r²SCAN predicts that monoclinic aluminum niobate (at 600 kelvin) has a phonon thermal conductivity in the a direction inside one 100 nm grain of 3.4 W/(m K), an intragranular κ_lat along the b axis (grain size 100 nm) of 5.2 W/(m K) and a lattice thermal conductivity along the c axis within a single 100 nm grain of 3.9 W/(m K). TPSSh predicts that CdGa2SiAs4 [I-42m] has a theoretical minimum direct band gap of 1.050 eV. HSE06 gives the (100) facet of SrRh2Zn2 [#139] (10.6 Å slab) a theoretical energy gap of 0.00 eV. r2SCAN+rVV10 predicts that amorphous Si52Al36B12 oxide (remark: a learned potential made the glass) has a harmonic vibrational heat capacity per unit mass at 100 K of 0.264 J/(g K), a harmonic vibrational heat capacity per unit mass at 150 K of 0.422 J/(g K), a harmonic vibrational heat capacity per unit mass at 200 K of 0.558 J/(g K), a harmonic vibrational heat capacity per unit mass at 250 K of 0.672 J/(g K), a harmonic vibrational heat capacity per unit mass at 300 K of 0.767 J/(g K) and a harmonic vibrational heat capacity per unit mass at 400 K of 0.911 J/(g K). r2SCAN+U predicts that LaCrGeO5 [Pbam] has a bandgap pressure coefficient αP of 17.3 meV/GPa, a theoretical dE_g/d ln V of -3.11 eV, a theoretical logarithmic volume derivative of the minimum direct bandgap of -3.12 eV, a d(log moment)/d(log volume) of 0.17 and a hydrostatic bulk modulus of 180 GPa. r2SCAN+rVV10 gives monoclinic TaAs2(20-1) grown on cubic PaN(100) a work of separation W_sep of 2.76 J/m2, a shortest interfacial contact distance of 2.99 Å and an interfacial contact potential of 2.36 eV. GGA-PBEsol predicts that Gd6As2PSb3 [C2/m] has an avg. NN distance at the Gd site (6 neighbors) of 2.982 Å. r2SCAN with spin–orbit coupling gives RhAsO4 [I41md] (remark: The undoped crystal's own electrons and holes change the coefficient by 10 μV/K or more up to 10¹⁹ per cm³ at 300 K, up to 10²⁰ at 600 K and up to 10²¹ at 900 K, and the second set's often at heavier doping and lower temperature too. Those values, of which some even have their sign reversed, hang on the gap, and on giving electrons and holes the same relaxation time. r2SCAN usually makes a gap too narrow. HSE06 gives these bands a gap of 1.50 eV) a S (undoped, 300 K) of -289 μV K⁻¹, a S (undoped, 600 K) of -195 μV K⁻¹ and a S (undoped, 900 K) of -165 μV K⁻¹. r²SCAN gives TmCuPb [#186] an unscreened Drude plasma frequency ħω_p of 2.19 eV, a minimum principal-axis bare plasma energy ħω_p,min of 1.48 eV, a lowest plasmon frequency of 13.49 eV, a solar absorptance of an opaque sample of 49 %, a visible light transmittance of a 10 nm film of 15 % and a hyperbolic bandwidth of 0.00 eV. r2SCAN+D3(BJ) predicts that CdPSeS2 [#12] has a softest optical mode frequency at q = 0 (negative if unstable) of 26.15 1/cm. r2SCAN+rVV10 predicts that orthorhombic Ti3B4(001) grown on hexagonal Dy(0001) has a work of separation W_sep of 2.40 J/m2, a shortest interfacial contact distance of 3.10 Å and an interfacial contact potential of 0.65 eV. HSE06 gives NbTaWMo [Cmm2] a mean atomic volume of 16.6 Å^3/atom. r²SCAN predicts that In2AlN3 [#36] has a density of 6.08 g/cm3, a formation energy with respect to competing phases of 12 meV/atom and a cohesive energy of 4.39 eV atom⁻¹. r²SCAN gives Na2CeUS4 [#10] a ΔE_hull of 0.0 meV/atom, a cohesive energy of 4.85 eV atom⁻¹, a density of 4.68 g/cm3 and a DFT+SOC formation energy of -1.913 eV atom⁻¹. r²SCAN gives the (110) facet of La2O(CN2)2 [#15] (outermost layer N, subsurface C, from the bulk band edges) a conduction band minimum below the vacuum level of 2.25 eV. r2SCAN+D3(BJ) gives CsMgRhCl6 [P312] a mean atomic volume of 29.5 Å^3/atom. r²SCAN gives Rb2KAu3Bi2 [#166] a theoretical energy gap of 1.23 eV. r²SCAN gives the (001) facet of TaMo7 [#71] a γ_surf of 3.04 J/m2. r2SCAN+U gives RbK4Pu3O12 [#87] a magnetic moment of 0.25 μ_B/atom. GW (G0W0@r2SCAN) gives Co(SO4)F [P-1] a theoretical energy gap of 1.92 eV. r2SCAN+rVV10 predicts that Li2Cu2NpTe4 [C2/m] has a theoretical energy gap of 0.00 eV. r²SCAN predicts that YIrSi2 [#71] (remark: metallic, and in good metals electrons carry most of the heat) has a K/G of 2.00, a longitudinal speed of sound of 5.59 km s⁻¹, a transverse acoustic velocity of 3.06 km s⁻¹, an average sound velocity of 3.41 km s⁻¹, a θ_Debye of 390 K and a minimum lattice contribution to the thermal conductivity of 0.96 W/(m K). r2SCAN with spin–orbit coupling predicts that Co4RhPd [F-43m] has a Co orbital moment for magnetization along the a axis of 0.066 μB, a Rh orbital moment for magnetization along the a axis of 0.059 μB and a Pd orbital moment for magnetization along the a axis of 0.024 μB. r2SCAN+rVV10 predicts that the Pb(111)–FeB-type TiSi(001) interface has a work of separation W_sep of 1.35 J/m2, a work of adhesion (capped at twice the metal surface energy) of 0.93 J/m2, a contact angle θ of 0 ° and an interfacial spacing d of 2.14 Å.